DFT results

ordered Cd₀.₈Zn₀.₂Te in Cm, monoclinic by LMBJ -> calculated largest gap near E_F 1.796 eV, calculated electronic gap between occupied and empty levels 1.796 eV [expt.: Cd0.8Zn0.2Te (alloy, F-43m): optical gap 1.57 eV (300 K, transmission cut-on energy, optical transmission)]
TiNbBi in P4/nmm by HISS -> V/N 19.2 A^3/atom
Ni2In2Ga in P-3m1 by GGA-PBEsol -> total magnetic moment per atom 0.00 μB/atom
argutite (GeO₂), substitutional Al impurity at the Ge site (Al_{Ge}), under the most favorable growth conditions for the defect by r²SCAN with HSE06 band edges (remark: further charges may be stable) -> defect formation energy ΔH_D,q (q = 0, E_F = E_V) 1.50 eV, defect formation energy ΔH_D,q (q = -1, E_F = E_V) 2.21 eV
Ag₂CuSnS₄ in I4̄2m, tetragonal by MS-PBEl (remark: doubtful: it includes the strain energy of another functional's geometry) -> E_form -0.13 eV/atom
ordered Si₀.₅Ge₀.₃₇₅Sn₀.₁₂₅ in R3m, rhombohedral by r²SCAN -> V/N 22.7 A^3/atom
CsFe₂Se₃ in Cmcm, orthorhombic by r²SCAN+rVV10 -> mean net atomic charge of Cs from Bader analysis 0.81 e, mean net atomic charge of Fe from Bader analysis 0.86 e, mean net atomic charge of Se from Bader analysis -0.84 e
MgZrN₂ in I4₁/amd, tetragonal by the RPA on a reaction (on r²SCAN's orbitals) -> −ΔE_RPA for O₂ uptake 7.81 eV per molecule